formula & space group & theory & formation energy [eV/atom] \\
\hline
Ba$_2$Mg$_3$Al & R$\bar{3}$m & PBEsol & -0.1 \\